Computed values

Tl2CdTaS2 (R3m) by r²SCAN+rVV10, for the best-conducting or the mean polarisation (remark: above a zero of ε1 at 4.50 eV that is too damped to count) -> energy of the lowest plasmon for the best-conducting or the mean polarisation 10.67 eV
Ti2Nb3Mo4 (P-3m1) by r²SCAN, for the best-conducting or the mean polarisation (remark: above a zero of ε1 at 3.46 eV that is too damped to count) -> energy of the lowest plasmon for the best-conducting or the mean polarisation 11.20 eV